Task: estimate the r2SCAN meta-GGA result for Ca₂LaIr [Pnma, no. 62].
Answer: electric field gradient Vzz at Ca 2.02 ×10²¹ V/m², (Vxx − Vyy)/Vzz at the Ca site 0.77, Ca NQCC (absolute value) 1.99 MHz and frequency of the uppermost Ca NQR line 0.399 MHz

Q: What does r2SCAN+U give for RbBa₂Cr₂F₁₁ [I4/mmm, no. 139]?
A: The electric field gradient Vzz at Rb is -2.47 ×10²¹ V/m², the (Vxx − Vyy)/Vzz at the Rb site is 0.00, the Rb NQCC (absolute value) is 7.97 MHz, the frequency of the uppermost Rb NQR line is 3.99 MHz, the electric field gradient Vzz at Ba is -2.84 ×10²¹ V/m² and the (Vxx − Vyy)/Vzz at the Ba site is 0.00.

Task: estimate the r2SCAN+rVV10 result for KNaAsSe3 [Cmcm].
Answer: electric field gradient Vzz at K -0.95 ×10²¹ V/m², (Vxx − Vyy)/Vzz at the K site 0.80, K NQCC (absolute value) 1.39 MHz, frequency of the uppermost K NQR line 0.765 MHz, electric field gradient Vzz at Na -0.43 ×10²¹ V/m² and (Vxx − Vyy)/Vzz at the Na site 0.15

Q: What does r2SCAN meta-GGA give for AgGa2 [P-3m1]?
A: The electric field gradient Vzz at Ag is -3.22 ×10²¹ V/m², the (Vxx − Vyy)/Vzz at the Ag site is 0.01, the electric field gradient Vzz at Ga is -6.11 ×10²¹ V/m², the (Vxx − Vyy)/Vzz at the Ga site is 0.00, the Ga NQCC (absolute value) is 25.3 MHz and the frequency of the uppermost Ga NQR line is 12.6 MHz.

Q: What does r2SCAN meta-GGA give for Ca₅LaGa₆ [Cmmm, no. 65]?
A: The electric field gradient Vzz at La is -1.64 ×10²¹ V/m², the (Vxx − Vyy)/Vzz at the La site is 0.45, the La NQCC (absolute value) is 8.17 MHz and the frequency of the uppermost La NQR line is 1.71 MHz.

Task: estimate the r2SCAN+rVV10 result for RbMgNpTe₃ [Cmcm, no. 63].
Answer: electric field gradient Vzz at Rb 0.29 ×10²¹ V/m², (Vxx − Vyy)/Vzz at the Rb site 0.14, Rb NQCC (absolute value) 0.934 MHz, frequency of the uppermost Rb NQR line 0.469 MHz, electric field gradient Vzz at Mg -0.95 ×10²¹ V/m² and (Vxx − Vyy)/Vzz at the Mg site 0.16

Task: estimate the r2SCAN+rVV10 result for Rb₂Au₂ThSe₄ [C2/m, no. 12].
Answer: electric field gradient Vzz at Rb -1.97 ×10²¹ V/m², (Vxx − Vyy)/Vzz at the Rb site 0.07, Rb NQCC (absolute value) 6.36 MHz, frequency of the uppermost Rb NQR line 3.18 MHz, electric field gradient Vzz at Th 16.1 ×10²¹ V/m² and (Vxx − Vyy)/Vzz at the Th site 0.57

Q: What does r2SCAN+rVV10 give for SrBi3 [C2/m]?
A: The electric field gradient Vzz at Sr is 1.67 ×10²¹ V/m², the (Vxx − Vyy)/Vzz at the Sr site is 0.93, the Sr NQCC (absolute value) is 12.3 MHz and the frequency of the uppermost Sr NQR line is 1.91 MHz.

Q: What does r2SCAN meta-GGA give for SrMgAgAu [R3m, no. 160]?
A: The electric field gradient Vzz at Sr is -4.41 ×10²¹ V/m², the (Vxx − Vyy)/Vzz at the Sr site is 0.00, the Sr NQCC (absolute value) is 32.5 MHz, the frequency of the uppermost Sr NQR line is 5.41 MHz, the electric field gradient Vzz at Mg is 2.48 ×10²¹ V/m² and the (Vxx − Vyy)/Vzz at the Mg site is 0.00.

Task: estimate the r2SCAN meta-GGA result for KTl₃Zn₂F₈ [P3̄m1, no. 164].
Answer: electric field gradient Vzz at K -4.27 ×10²¹ V/m², (Vxx − Vyy)/Vzz at the K site 0.00, K NQCC (absolute value) 6.23 MHz, frequency of the uppermost K NQR line 3.11 MHz, electric field gradient Vzz at Zn -0.66 ×10²¹ V/m² and (Vxx − Vyy)/Vzz at the Zn site 0.00

Task: estimate the r2SCAN meta-GGA result for RhInSn [I4/mmm, no. 139].
Answer: electric field gradient Vzz at Rh -2.35 ×10²¹ V/m², (Vxx − Vyy)/Vzz at the Rh site 0.00, electric field gradient Vzz at In 22.8 ×10²¹ V/m², (Vxx − Vyy)/Vzz at the In site 0.83, In NQCC (absolute value) 425 MHz and frequency of the uppermost In NQR line 66.7 MHz

Q: What does r2SCAN+U give for Cu₂O(SeO₄) [C2/c, no. 15]?
A: The electric field gradient Vzz at Se is -6.56 ×10²¹ V/m² and the (Vxx − Vyy)/Vzz at the Se site is 0.94.